Calculated properties

| Formula | Space group | Functional | Density of states within about 0.4 eV of the Fermi level [states/eV per atom] |
|---|---|---|---|
| Sn2Si5C6Ge | P1 | r2SCAN+D3(BJ) | 0.091 |